r²SCAN gives Co3RuPd2 in P21/m a magnetic moment of 6.94 μB/formula unit.
r²SCAN predicts that La2Fe4Co13 in R3m has a magnetic moment of 32.44 μB/formula unit.
r²SCAN predicts that YCuZn2O4 in P-3m1 has a magnetic moment of 0.00 μB/formula unit.
r²SCAN gives Gd5Si2BO13 in Pm (remark: the magnetic order is undecided) a magnetic moment of 7.00 μB/formula unit.
r2SCAN+SOC predicts that FeMn2Ni in P2/m (remark: another spin order may be lower) has a magnetic moment of 8.48 μB/formula unit.
r²SCAN predicts that LiLaO2 in Pca21 has a magnetic moment of 0.00 μB/formula unit.
r²SCAN gives Be3P2 in P42/mcm a magnetic moment of 0.00 μB/formula unit.
PBEsol gives tetragonal Pt2Si a magnetic moment of 0.00 μB/formula unit.
r²SCAN gives MgPd3B in Pm-3m a magnetic moment of 0.00 μB/formula unit.
PBEsol predicts that MnS in P42/mnm (remark: not the ground state) has a magnetic moment of 4.86 μB/formula unit.
r²SCAN gives HoBeSi in P4/nmm (remark: 4f moments left out) a magnetic moment of 0.58 μB/formula unit.
LDA gives Cu28Be3Ge5 in P31m a magnetic moment of 0.00 μB/formula unit.
r2SCAN+rVV10 predicts that Tl4Pb4Sn in I4/mmm has a magnetic moment of 0.00 μB/formula unit.
LDA gives NpP2 in P4/nmm (remark: another spin order may be lower) a magnetic moment of 2.44 μB/formula unit.
r²SCAN predicts that Na2CoRuO4 in C2/m (remark: another spin order may be lower) has a magnetic moment of 5.00 μB/formula unit.
optB86b-vdW predicts that FeSn in Cmmm (remark: another spin order may be lower) has a magnetic moment of 1.64 μB/formula unit.